Formula & Space group & System & Functional & Result \\
\hline
SrCd2Sb2 & P-3m1 & (10-11) surface, ending in Cd over Sb & r2SCAN+rVV10 & change in distance of the outermost Cd atoms from the slab midplane on relaxation -0.65 Å \\
Au$_{2}$ZrAl & Fm$\bar{3}$m & (100) facet, terminated by half a plane of Au, with ZrAl beneath & r²SCAN & change in distance of the outermost Au atoms from the slab midplane on relaxation -0.27 Å \\
BaAuSb & P63/mmc & (0001) surface, ending in half a plane of Ba over AuSb & r2SCAN+rVV10 & change in distance of the outermost Ba atoms from the slab midplane on relaxation -0.41 Å \\
TbMn$_{4}$Al$_{8}$ & I4/mmm & (110) facet, terminated by half a plane of Mn, with 2 Al beneath & r²SCAN & change in distance of the outermost Mn atoms from the slab midplane on relaxation 0.11 Å \\
hexagonal close-packed Ru & - & (0001) facet, Ru-terminated, with Ru beneath & r²SCAN & change in distance of the outermost Ru atoms from the slab midplane on relaxation -0.07 Å \\